At the r²SCAN level, the 121Sb Mössbauer spectrum of monoclinic Ba₃Sb₂O₆ (C2/m, no. 12) shows a Sb Mössbauer isomer shift with respect to InSb of -2.06 mm/s, a Sb quadrupole coupling constant of 14.99 mm/s, an electric field gradient Vzz at Sb of -34.2 ×10²¹ V/m² and an asymmetry parameter η of the Sb EFG tensor of 0.03.
According to r²SCAN+U+rVV10, CaCr2F12 (P-1) has a stiffness matrix element C11 of 26.7 GPa, a stiffness matrix element C12 of 6.8 GPa, a stiffness matrix element C13 of 13.0 GPa, a stiffness matrix element C22 of 37.5 GPa, a stiffness matrix element C23 of 20.4 GPa and a stiffness matrix element C33 of 37.1 GPa.
According to r²SCAN with HSE06's shift, zirconium lanthanum yttrium oxide glass (La/(Zr+La+Y) = 0.2, Y/(Zr+La+Y) = 0.06) (remark: a learned potential made the glass) has a calculated band gap energy by the Tauc method of 5.244 eV and a refractive index n at λ = 633 nm of 2.144.
According to r²SCAN+rVV10, monoclinic C₁₈H₁₇N₃O (P2₁, no. 4) has an energy above the convex hull of 168 meV per atom, an atomization energy per atom of 5.10 eV/atom and a calculated density of 1.37 g/cc.